Computed values

Compound, Space group, Case, Method, Strongest Raman line between 120 and 400 cm⁻¹ [cm⁻¹], Scattering efficiency of the strongest Raman line between 120 and 400 cm⁻¹ [10⁻⁹ per cm and steradian], "Scattering efficiency of all the Raman lines between 120 and 400 cm⁻¹, longitudinal ones aside [10⁻⁹ per cm and steradian]", Share of the strongest Raman line between 120 and 400 cm⁻¹ in the spectrum's area [%], "Highest vibration at Γ, without the longitudinal shift [cm⁻¹]"
sodium yttrium oxide, R3̄m, window: 120 400, PBEsol, 363, 97.8, 97.8, 84, 475
K₂SbO₂(PO₄), Pnma, window: 120 400, r2SCAN+rVV10, 267, 33.8, 69.8, 13, 1214